Simulation summary

At the r2SCAN+U level, Mn₂TiO₄ (P4₃22, tetragonal) (temp. 600 K) shows a lattice thermal conductivity (a) of 3.6 W/(m K), a lattice thermal conductivity (b) of 3.6 W/(m K) and a lattice thermal conductivity (c) of 3.8 W/(m K). According to r2SCAN with HSE06 band edges, O vacancy in GaAlO3 (Pna21) (site 4a at 0.15 0.83 0.82) (remark: further charges may be stable) has an emission width at 300 K (hole capture at charge +1) of 0.81 eV. At the r²SCAN level, TaWMo3 (Cm) (-3.6% biaxial strain in the (001) plane) shows a longest distance from Ta to its first shell of neighbours of 2.893 Å and a strain normal to the (001) plane of 4.573 %. At the r²SCAN level, Ba₂Pd₄Al₃ (Cmce, orthorhombic) shows a field gradient Vzz (Ba) of -10.3 ×10²¹ V/m², a field gradient's asymmetry (Ba) of 0.51, a quadrupole coupling size (Ba) of 58.7 MHz and a highest NQR line (Ba) of 30.6 MHz.